DFT-r2SCAN predicts that η-Ta2N3 (space group Pnma) has a volume of 9.9 Å³ per atom. r2SCAN+rVV10 gives cubic I6 Na1 Rb2 Sc1 (space group Fm-3m) a mean Bader basin volume (Rb) of 34.3 Å³, a mean Bader basin volume (Na) of 9.2 Å³, a mean Bader basin volume (Sc) of 11.2 Å³ and a mean Bader basin volume (I) of 53.8 Å³. DFT-PBEsol predicts that orthorhombic Co1 Ir1 Mo1 W1 (space group Pmmm) has a density of states within about 0.2 eV of the Fermi level of 0.555 states/eV per atom, a mean Fermi velocity of 5.815 10⁵ m/s, a shear modulus (Hill average) of 167.0 GPa, a Young's modulus (Hill average) of 427.1 GPa, a Poisson's ratio (Hill average) of 0.279 and a longitudinal speed of sound in a polycrystal of 5.813 km/s. DFT-HSE06 predicts that trigonal Cr2 Cs1 Fe1 O8 (space group P-3) has a theoretical least direct gap of 3.30 eV.